1. Nb3SI3Br3Cl (P3m1): r²SCAN+rVV10 DOS effective mass md* of the conduction band 3.8 m_0, NC (300 K) 1.8e+20 per cm³, energy separation to the next conduction band 0.78 eV, effective hole mass 6.8 m_0, m*_DOS,h 16 m_0, 300 K effective density of valence-band states NV 1.6e+21 per cm³
2. Na5USe5 (C2/m): r²SCAN+rVV10 DOS effective mass md* of the conduction band 7.1 m_0, NC (300 K) 4.8e+20 per cm³, ΔE to next CB (same spin) 0.03 eV, effective hole mass 8.0 m_0, m*_DOS,h 11 m_0, 300 K effective density of valence-band states NV 8.6e+20 per cm³
3. orthorhombic CaZnSiO4 (Cmcm, no. 63): DFT-r2SCAN DOS effective mass md* of the conduction band 0.41 m_0, NC (300 K) 6.6e+18 per cm³, energy separation to the next conduction band 2.39 eV, effective hole mass 3.7 m_0, m*_DOS,h 6.1 m_0, 300 K effective density of valence-band states NV 3.8e+20 per cm³
4. schafarzikite-type ZnSb2O4: DFT-r2SCAN DOS effective mass md* of the conduction band 4.0 m_0, NC (300 K) 2e+20 per cm³, energy separation to the next conduction band 0.00 eV, effective hole mass 2.1 m_0, m*_DOS,h 5.8 m_0, 300 K effective density of valence-band states NV 3.5e+20 per cm³